Simulation summary

| compound | symmetry | case | method | result | measured |
|---|---|---|---|---|---|
| Mn₂Pt₃Cu₃ | Pmmm, orthorhombic | - | r2SCAN + spin-orbit coupling | magnetic anisotropy constant K 1.07 MJ/m³; anisotropy energy E_ani 0.37 meV per magnetic atom | - |
| Fr₃PtH₅ | P4/mbm, tetragonal | - | r2SCAN + spin-orbit coupling | spin splitting of the valence band 0.00 meV; spin-splitting parameter α of the valence band 0.00 eV Å; conduction band spin-splitting energy 0.00 meV; conduction-band spin-splitting coefficient α 0.00 eV Å | - |
| CrGeS3 | P21/m | at 300 K | r2SCAN+rVV10 | ω at 50% κ_ph accumulation 71 cm⁻¹; ω at 90% κ_ph accumulation 151 cm⁻¹ | - |
| PdPt₃Se₈ | R-3m, rhombohedral | - | r2SCAN+rVV10 | calculated E_g 0.00 eV | - |
| ScMg3Ni4 | P4/mmm | - | DFT-r2SCAN | unscreened Drude plasma energy 5.08 eV; minimum Drude plasma frequency over polarization directions 5.00 eV; energy of the lowest-lying plasmon 13.84 eV; −ε_1/ε_2 at 633 nm 0.56; fraction of incident sunlight absorbed by an opaque specimen 36 %; light transmittance τ_v of a 10 nm layer 38 % | - |
| hcp Hf | - | - | DFT (LDA) | longitudinal sound speed 3.67 km/s; shear sound velocity 1.94 km/s; θ_D 234 K | longitudinal speed of sound 3.86 km/s (ultrasonic), transverse speed of sound 2000 m/s (hcp), Debye temperature 248 K (calorimetric, from low-temperature specific heat, high-purity sample) |
| V₆RuIr | Amm2, orthorhombic | - | DFT-r2SCAN | reflection dip wavelength λ_dip 480 nm; dip reflectivity R_dip 58 % | - |
| Sr₂Pd₅Sb₂ | P4/mmm, tetragonal | 121Sb Mössbauer spectroscopy | DFT-r2SCAN | Sb IS vs. InSb 1.52 mm/s; Sb quadrupole coupling constant -8.36 mm/s; EFG tensor eigenvalue V_zz for Sb 19.1 ×10²¹ V/m²; electric field gradient asymmetry η at the antimony nucleus 0.00 | - |
| SrNbO₃ (11-20) | R-3c, rhombohedral | 5.7 Å thick film | PBEsol+DMFT | largest persistent d-electron local moment in the paramagnet 0.458 μB; largest instantaneous d-shell moment m_inst 1.506 μB; quasi-particle mass in units of the bare band mass 1.529 | - |
| CsNaPH (11-20) | P3m1, trigonal | 10.2 Å thick film | DFT-r2SCAN | conduction band minimum below the vacuum level 1.68 eV | - |
| Y₂Rh₂Zn | Immm, orthorhombic | - | DFT-r2SCAN | R(450 nm) 47 %; R(550 nm) 45 %; R(633 nm) 49 %; R(650 nm) 50 % | - |
| ZrSnPtS₆ | P3m1, trigonal | - | rev-vdW-DF2 | mean atomic volume 21.3 Å^3/atom | - |